Formula & Symmetry & Case & Functional & Remark & Result \\
\hline
ZrSnO$_3$ & R$\bar{3}$, No. 148 & - & r2SCAN+rVV10 & - & bulk modulus 40 GPa \\
Pt5PbP & P4/mmm & - & HSE & - & electronic DOS in a window of about ±0.2 eV centered on the Fermi energy 0.250 states/eV per atom \\
FrLiMnS$_2$ & I$\bar{4}$m2, No. 119 & - & r2SCAN+rVV10 & - & magnitude of the S quadrupole coupling constant 5.81 MHz; highest nuclear quadrupole resonance frequency of sulfur 3.05 MHz \\
BaMgF$_4$ & Cmc2$_1$, No. 36 & Mg-site Fe (Fe$_\text{Mg}$), in the growth that favours it most & r2SCAN with HSE06 band edges & - & E$_{form}$ at the VBM (q = -3) 25.18 eV \\
ZnGaAlTe$_4$ & I$\bar{4}$, No. 82 & - & HSE & - & calculated direct band gap 2.50 eV; calculated band gap in the presence of spin-orbit coupling 1.65 eV; calculated direct band gap with SOC 2.19 eV \\
Ba$_2$GeSbAs & P2$_1$/m, No. 11 & - & r2SCAN+rVV10 & - & mean Ba Bader volume 30.7 Å³; mean Ge Bader volume 26.1 Å³; mean Sb Bader volume 50.5 Å³; mean As Bader volume 39.9 Å³ \\
Ge (100)/SrTiO$_3$ (100) & - & - & r2SCAN+rVV10 & - & interface separation energy 1.40 J/m2; d$_{min}$ (film–substrate) 1.97 Å; interface dipole 3.38 eV \\
Ti2WCu & Fm-3m & - & r²SCAN & - & ΔH$_f$ -0.01 eV per atom \\
orthorhombic SrCeO$_3$ & - & - & r²SCAN & - & static dielectric constant ε$_0$ 27.4 \\
LiAgMnCl6 & P-31c & - & r2SCAN+U & - & magnetic moment per atom 0.33 μB/atom \\
TaRu (110)/hexagonal C (0001) & - & - & r2SCAN+rVV10 & - & interface separation energy 0.90 J/m2; d$_{min}$ (film–substrate) 2.30 Å; contact potential difference (CPD) 0.45 eV \\
a-Si$_{36.36}$O$_{45.45}$N$_{18.18}$ & - & Si-site Sb (Sb$_\text{Si}$) & HSE & this method missed its lab check in oxides; a learned potential made the glass; HSE06 spreads holes too much in silica; only 3 of 6 sites gave a value & standard deviation of the vertical -1 → 0 trap level above the valence band edge, taken over sites 0.25 eV \\
Nb$_2$C & Pbcn, No. 60 & - & r²SCAN & - & average Nb Bader charge 0.99 e; average C Bader charge -1.98 e \\
ScTaPt$_4$Ga$_2$ & P$\bar{6}$m2, No. 187 & - & HISS & - & electronic DOS in a window of about ±0.2 eV centered on the Fermi energy 0.309 states/eV per atom \\
Bi$_2$OS$_2$ & P4/nmm, No. 129 & O-site F (F$_\text{O}$) & HSE & further charges may be stable & E(+/0) - E$_{VBM}$ 1.28 eV; E$_{CBM}$ - E(+/0) 0.00 eV \\
BaRu$_2$O$_6$ & P$\bar{3}$1m, No. 162 & - & r²SCAN & - & maximum local magnetic moment 1.38 μB; magnetization 0.00 T; magnetic energy difference ΔE = E$_{other}$ − E$_{FM}$ (lowest-energy other order) -254 meV per magnetic atom \\